Calculated properties

Task: estimate the r²SCAN result for F6K3Mo2N (space group I4/mmm, #139).
Answer: volume 16 Å³ per atom

Task: estimate the GGA-PBEsol result for inverse perovskite CInTi3.
Answer: formation energy per atom -0.6 eV/atom